According to DFT (r2SCAN), SrAu2S2 (space group I41/amd) has a computed band-gap energy of 1.96 eV. At the r2SCAN+U+rVV10 level, MnF5 (space group P21) shows a computed band-gap energy of 0.46 eV. According to v2-sregTM, CrFe₃Te₄ (chromium iron telluride) (space group P-43m) (-2% biaxial strain in the (001) plane) has a computed band-gap energy of 0.00 eV. According to DFT (r2SCAN), cobalt niobate (CoNb₂O₆) (space group Pbcn) has a computed band-gap energy of 1.45 eV.